Calculated properties

Within PBE, HfZrI4 (space group P2/m) is found to have a density of 6.10 g/cm³, an energy above competing phases of 189 meV/atom, a cohesive energy of 3.63 eV/atom and a states at Fermi level of 0.49 per eV per atom. Within r2SCAN, Li6CaBr8 (space group Fm-3m) is found to have a density of 3.46 g/cm³, an energy above competing phases of 23 meV/atom and a cohesive energy of 3.31 eV/atom. Within PBE, orthorhombic MgH2P2O5 (space group #40) is found to have a density of 1.03 g/cm³ and a cohesive energy of 4.68 eV/atom. Within r2SCAN+rVV10, trigonal BaAg2S2 (space group #164) is found to have a density of 5.86 g/cm³, an energy above competing phases of 10 meV/atom and a cohesive energy of 4.00 eV/atom.